crystal & space group & functional & r²SCAN adsorption energy of Cl [eV] \\
\hline
cubic Fe2Al3Si (1 1 1) surface & Fd-3m & r2SCAN meta-GGA & -2.005 \\